Simulation summary

TiTaS₄ [C2/m, No. 12] was studied in r2SCAN+rVV10, where its field gradient Vzz (Ti) equals -2.87 ×10²¹ V/m², its field gradient's asymmetry (Ti) equals 0.24, its quadrupole coupling size (Ti) equals 17.2 MHz, its highest NQR line (Ti) equals 3.65 MHz, its field gradient Vzz (Ta) equals -13.6 ×10²¹ V/m² and its field gradient's asymmetry (Ta) equals 0.33.

Ca₄Ti₃O₁₀ [I4/mmm, No. 139] was studied in r2SCAN meta-GGA, where its mean Bader charge (Ca) equals 1.62 e, its mean Bader charge (Ti) equals 2.34 e and its mean Bader charge (O) equals -1.35 e.

Within r2SCAN+rVV10, CsLiPuTe₃ [Cmcm, No. 63] is found to have an energy above hull of 33 meV/atom, a cohesive energy of 3.52 eV/atom, a density of 5.91 g/cm³ and a formation energy with spin-orbit coupling of -1.256 eV/atom.

Within r2SCAN meta-GGA, Na₃HfV₂S₆ [C2/m, No. 12] is found to have a largest spin moment within a sphere of 2.03 μB.

CrFeB [P6̄2m, No. 189] was studied in r2SCAN + spin-orbit coupling, where its orbital moments (spins along c, Fe) equals 0.031 μB and its orbital moments (spins along [120], Cr) equals 0.003 μB.

Within r2SCAN+rVV10, PdZr₂Te₄ [C2/m, No. 12] is found to have a shear modulus of 30.5 GPa, a Young's modulus of 78.6 GPa, a Poisson ratio of 0.29, a density of 7.21 g/cm³, a hydrostatic bulk modulus of 61.3 GPa and a universal anisotropy index of 0.26.

Within RS-DDH, C4H3N3 [Pc] (at 6 GPa) is found to have a calculated band gap of 6.3 eV.

Cs₂MnSnTe₄ [P1̄, No. 2] was studied in HSE06 hybrid DFT, where its calculated widest gap near the Fermi level equals 1.656 eV, its calculated gap between filled and empty levels equals 1.656 eV and its largest spin moment on one atom equals 4.601 μB.

Ba₄PbTeBr₂ [P2/m, No. 10] was studied in r2SCAN+rVV10, where its resistivity times mean free path along worst axis equals 269 ×10⁻¹⁶ Ω m².

La₂TiVO₆ [P2₁/c, No. 14] was studied in r2SCAN+U, where its largest spin moment within a sphere equals 2.04 μB, its mean spin splitting in the top 1 eV of filled states equals 0.009 eV, its mean spin splitting in the bottom 1 eV of empty states equals 0.014 eV and its best other order less best altermagnet equals 2.7 meV per magnetic atom.

Within r2SCAN meta-GGA, the 99Ru Mössbauer spectrum of SrRuIrSn₂ [P4/nmm, No. 129] is found to have an isomer shift against Ru metal (Ru) of -0.58 mm/s, a quadrupole coupling (Ru) of 0.44 mm/s, a field gradient Vzz (Ru) of 5.67 ×10²¹ V/m² and a field gradient's asymmetry (Ru) of 0.00.

HoMnO₃ [P6₃cm, No. 185] was studied in vdW-DF-cx, where its elastic constant C33 equals 338 GPa, its elastic constant C44 equals 93.6 GPa and its elastic constant C66 equals 54.6 GPa.

Zr₆O₁₁ [Pmm2, No. 25] was studied in DD-r2SCANH with spin-orbit coupling, where its calculated band gap equals 1.5 eV.

Within r2SCAN meta-GGA, the Fe_Ga defect in a-O₀.₆Ga₀.₄ (site average, Fermi energy at the valence-band edge, relative to body-centred cubic iron and alpha-phase gallium) (remark: the same calculation in HSE06 failed its lab check; a learned potential made the glass) is found to have a formation energy (charge +1) of 0.60 eV, a formation energy (charge 0) of 1.26 eV and a formation energy (charge -1) of 4.02 eV.

NiCuAu₄ [C2/m, No. 12] was studied in r2SCAN meta-GGA, where its quadrupole coupling size (Cu) equals 10.6 MHz and its highest NQR line (Cu) equals 5.48 MHz.

Within r2SCAN with the coupling to phonons, Sr₂AlSi₃ [Imm2, No. 44] is found to have a Sommerfeld coefficient γ in r2SCAN, with any correction for spin-orbit coupling of 7.46 mJ/(mol K²).

The Hᵢ defect in CsTmS₂ [R3̄m, No. 166] (growth conditions giving the lowest defect formation energy) was studied in r2SCAN+rVV10 with HSE06 band edges, where its formation energy with Fermi level in mid gap equals 1.59 eV.

Zr₃Ru₂Ir [P4/mmm, No. 123] was studied in r2SCAN meta-GGA, where its resistivity times mean free path along worst axis equals 18.6 ×10⁻¹⁶ Ω m².

YSc2Cu3 [P4/mmm] was studied in r2SCAN meta-GGA, where its states at the Fermi level per eV per atom of its element (Y 4d) equals 0.73, its states at the Fermi level per eV per atom of its element (Sc 3d) equals 0.77 and its states at the Fermi level per eV per atom of its element (Cu 3d) equals 0.099.

Within r2SCAN meta-GGA, Ba4Ca2SnGeTe8 [C2/m] (+3% shear strain between [001] and [010]) is found to have a mean distance to the nearest neighbour of 3.234 Å, a shortest distance from Ca to its first shell of neighbours of 3.177 Å and a longest distance from Ca to its first shell of neighbours of 3.293 Å.

Mg3Co2Ga [P4/mmm] was studied in SevenNet-l3i5 (machine-learned potential), where its volume equals 16 Å³/atom.

Ca₄Cu₃Al [Pmm2, No. 25] was studied in r2SCAN meta-GGA, where its absorption of a small sphere in water (400 to 700 nm) equals 41 μm²/μm³ and its absorption of a small sphere in water (700 to 1350 nm) equals 5.4 μm²/μm³.

Within r2SCAN meta-GGA, CaZn2Si2 [I4/mmm] is found to have a mean interband ε2 from 800 to 2500 nm of 8.5.

Within r2SCAN meta-GGA, MgB₁₂H₉ [P1, No. 1] is found to have a volume of 12 Å³/atom.

The Si_P defect in YP₅ [P2₁/m, No. 11] (4f site at (0.38, 0.59, 0.05)) was studied in r2SCAN with HSE06 band edges, where its zero phonon line (electron capture at charge 0) equals 0.42 eV, its relaxation energy (electron capture at charge 0) equals 0.18 eV, its mean phonon energy (electron capture at charge 0) equals 35 meV, its lower bound on the Huang Rhys factor (electron capture at charge 0) equals 5.2 and its classical barrier to nonradiative capture (electron capture at charge 0) equals 0.08 eV.

The S_Cl defect in matlockite-type NdOCl was studied in HSE06 hybrid DFT (remark: further charges may be stable; 4f levels left out), where its transition level above valence band (+3/+1) equals 1.70 eV, its transition level below conduction band (+3/+1) equals 4.37 eV, its transition level above valence band (+1/-1) equals 2.04 eV and its transition level below conduction band (+1/-1) equals 4.03 eV.

SrMgBe₂H₈ [P3̄, No. 147] was studied in HSE06 hybrid DFT, where its calculated least direct gap equals 5.79 eV and its calculated band gap with spin-orbit coupling equals 5.34 eV.

Within r2SCAN+rVV10, the tetragonal ZnSnAs₂(101)/hexagonal WSe₂(0001) interface is found to have a work of separation of 0.206 J/m², a shortest distance across of 3.15 Å and an interface dipole of 0.0916 eV.

Within r2SCAN with HSE06 band edges, C on O's site in SrNb2O4 [Pbcm] (site 8e at 0.01 0.14 0.5, in the growth that favours it most) is found to have a formation energy with Fermi level at valence band top (charge -2) of 4.33 eV.

Within SOGGA11-X, InAl2P3 [Cc] is found to have a calculated band gap of 4.1 eV.

cubic MgO(100)/tetragonal LaOBr(001) was studied in r2SCAN+rVV10 with HSE06 band edges, where its valence offset (film less substrate) equals 1.60 eV and its conduction offset (film less substrate) equals 3.27 eV.

Within r2SCAN + spin-orbit coupling, Na₅V₂N₅ [C2/m, No. 12] is found to have a r2SCAN gap with the coupling of 1.75 eV.